First-principles data

DFT (r2SCAN) run on In3 O4 P1 [P6_3, hexagonal] (remark: signs depend on the cell's orientation) finished: ions' part of the Pockels coefficient (r51) = 5.65 pm/V, ions' part of the Pockels coefficient (r33) = 2.55 pm/V, ions' part of the Pockels coefficient (r13) = 0.82 pm/V, ions' part of the Pockels coefficient (r41) = 0.56 pm/V
DFT (r2SCAN) run on Ca1 Ga4 Ni4 [P4_2/nmc, tetragonal] finished: mean Bader basin volume (Ca) = 13.2 Å³, mean Bader basin volume (Ni) = 14.4 Å³, mean Bader basin volume (Ga) = 15.3 Å³
hybrid DFT (HSE06) run on Gd3 O6 Y1 [R-3, rhombohedral], (14-50) facet, O (out of GdO) termination above O, Gd (out of GdO) and Gd4Y2O8, from the bulk band edges finished: surface electron affinity = 0.61 eV
DFT (r2SCAN) run on Os1 Si2 [Cmce, orthorhombic] finished: energy above hull = 0.0 meV/atom, cohesive energy = 6.30 eV/atom, density = 9.66 g/cm³, formation energy with spin-orbit coupling = -0.464 eV/atom; vs experiment: density 9.66 g/cm³ (orthorhombic), formation enthalpy -0.356 eV/atom (298 K)